{"compound": "tetragonal Sc4Pt5Zn", "space_group": "P4/mmm", "method": "DFT (r2SCAN)", "DOS at EF with SOC [per eV per atom]": 0.49, "cohesive energy Ec including the spin-orbit interaction [eV per atom]": 5.48}